Computed values

| Crystal | Symmetry | Functional | Interband ε2 at 3 eV | Interband ε2 at 5 eV |
|---|---|---|---|---|
| orthorhombic Mg₃Pd₂Zn₃ | #63 | r2SCAN meta-GGA | 9.1 | 3.5 |
| orthorhombic Ca₃Ni₃Si₂ | #62 | r2SCAN meta-GGA | 6.7 | 4.4 |